First-principles data

Calculations on Cr3SeI7 (P3m1) with r²SCAN+U+rVV10 yield a theoretical least direct gap of 1.00 eV and a theoretical band gap with spin-orbit coupling of 0.43 eV.
With HSE06, we obtain for Na2TmWO4(PO4) (Ibca) (remark: 4f levels left out) a theoretical least direct gap of 6.48 eV, a theoretical band gap with spin-orbit coupling of 6.43 eV and a theoretical least direct gap with spin-orbit coupling of 6.43 eV.